DFT results

r²SCAN predicts that a platinum-on-iridium substitution in rhombohedral Ir-Pd-Al compound IrPd3Al4 (space group R3) (1 out of 4) has an average DOS within approximately ±0.4 eV of the Fermi level of 0.345 states/eV per atom.

rVV10 predicts that Ti5Pt3 (space group P63/mcm) has an average DOS within approximately ±0.4 eV of the Fermi level of 1.228 states/eV per atom.

GGA-PBEsol predicts that N substituting for Se in Ni3In2Se2 (space group R-3m) (1 in 8) has an average DOS within approximately ±0.4 eV of the Fermi level of 0.485 states/eV per atom.

HSE gives Mn substituting for Zr in ZrSi2 (space group C2/c) (1 in 10) an average DOS within approximately ±0.4 eV of the Fermi level of 0.175 states/eV per atom, a spin polarisation in the vicinity of the Fermi level of 4.78 %, a total magnetic moment per cell of 4.312 μ_B and a largest single-site spin moment (m_max) of 4.087 μ_B.

r²SCAN predicts that monoclinic InGa3As2N2 (space group Pm) has an average DOS within approximately ±0.4 eV of the Fermi level of 0.077 states/eV per atom, a frequency of the highest optical mode at Γ in the computed cell of 553.5 1/cm and a mixing enthalpy with respect to Pm InGa3As4 and Pm InGa3N4 of 236.3 meV atom⁻¹.

r²SCAN predicts that a neutral calcium antisite on the lanthanum site (site 1 of 2) in orthorhombic CaLa3Te4 (calcium lanthanum telluride) (space group Cmmm) (supercell of 32 atoms) has an average DOS within approximately ±0.4 eV of the Fermi level of 0.532 states/eV per atom.

HSE12s gives rhombohedral Zn-Ga compound Zn3Ga5 (space group R-3m) an average DOS within approximately ±0.4 eV of the Fermi level of 0.314 states/eV per atom.

optB88-vdW gives a barium-on-calcium substitution (12-fold site) in tetragonal Sr-Ca-Mg compound SrCa8Mg4 (space group I4/mmm) (dopant: Ba, 12.5%) an average DOS within approximately ±0.4 eV of the Fermi level of 1.076 states/eV per atom.

BEEF-vdW predicts that a palladium-on-nickel substitution (site 2 of 2) in rhombohedral Fe-Co-Ni compound Fe3Co2Ni2 (space group R3m) (dopant: Pd, 12.5%) has an average DOS within approximately ±0.4 eV of the Fermi level of 1.161 states/eV per atom, a spin polarisation in the vicinity of the Fermi level of -54.93 %, a total magnetic moment per cell of 47.69 μ_B and a largest single-site spin moment (m_max) of 2.552 μ_B.

r²SCAN predicts that a neutral molybdenum vacancy in tetragonal Mo-Rh-Pt compound Mo2RhPt (space group P4/mmm) (supercell of 32 atoms) has an average DOS within approximately ±0.4 eV of the Fermi level of 0.707 states/eV per atom.

MS-PBEl gives orthorhombic Pd-Au-Al compound PdAu6Al (space group Fmmm) an average DOS within approximately ±0.4 eV of the Fermi level of 0.326 states/eV per atom.

HISS predicts that V substituting for Ti in Ti2AlC MAX phase (space group P63/mmc) (1 in 16) has an average DOS within approximately ±0.4 eV of the Fermi level of 0.259 states/eV per atom.

HSEsol predicts that a neutral Zn vacancy (site 4 of 4) in Rh2PdZn9 (space group P4/mmm) (48-atom cell) has an average DOS within approximately ±0.4 eV of the Fermi level of 0.326 states/eV per atom.

HSE predicts that Ag substituting for In in MgLa3Pt2AuIn2 (space group Amm2) (1 in 8) has an average DOS within approximately ±0.4 eV of the Fermi level of 0.516 states/eV per atom.

r²SCAN+SOC predicts that tetragonal Ta-Nb-W compound TaNbW6 (space group P4/mmm) has an average DOS within approximately ±0.4 eV of the Fermi level of 0.377 states/eV per atom.

WC predicts that cubic RhPtSi (rhodium platinum silicide) (space group F-43m) has an average DOS within approximately ±0.4 eV of the Fermi level of 0.343 states/eV per atom.